r²SCAN+rVV10 gives Ge3N4 [P31c] a calculated density of 5.27 g/cc, an E_hull (compound itself excluded from the hull) of -199 meV atom⁻¹ and a cohesive energy of the solid of 4.71 eV atom⁻¹. In the lab, Ge3N4 (P31c) shows a density of 5.25 g/cm³ (α).

r²SCAN+rVV10 gives the sodium calcium magnesium antimonide Na2CaMgSb2 [Pmc2_1] a Sb 5s electron count per atom (filled states) of 1.8, a mean energy of the filled antimony 5s states measured from the valence band edge of -8.60 eV, a Sb 5p electron count per atom (filled states) of 4.9 and a mean energy of the filled antimony 5p states measured from the valence band edge of -1.63 eV.

LAK gives the Rh-Pd-Al compound Rh2PdAl3 [P4/mmm] an atomic volume of 14.0 Å³ per atom.

r²SCAN with HSE06 band edges predicts that substitutional Pb on the Bi site in bismuth scandium oxide (BiScO3) [R3c] (at the chemical potential limit most favorable to the defect) has a formation energy with the Fermi level at midgap of -0.09 eV.

r²SCAN+rVV10 gives As6NSr12 [R-3] a convex hull distance ΔE_hull of 89 meV atom⁻¹, a cohesive energy of the solid of 3.57 eV atom⁻¹ and a calculated density of 3.94 g/cc.

DD-RSH-CAM gives substitutional N on the Se site in wurtzite-stannite copper cadmium germanium selenide (position 2a, x/a = 0, y/b = 0.7, z/c = 0.36) a (0/−) thermodynamic transition level above the valence band edge of 0.87 eV and a (0/−) thermodynamic transition level below the conduction band edge of 0.48 eV.

r²SCAN+U shifted to the HSE06 gap gives the potassium lithium cerium chloride KLi2CeCl6 [R3] a static refractive index n(0) of 1.62, an electronic dielectric constant of 2.62, an index of refraction n for 589 nm light of 1.63, a birefringence in the long-wavelength limit of 0.010, a birefringence (λ = 589 nm) of 0.010 and an Abbe value of 61.

r²SCAN+rVV10 predicts that Cs2Zn3Se4 [Ibam] has an energy offset between the first and second valence bands of 0.00 eV.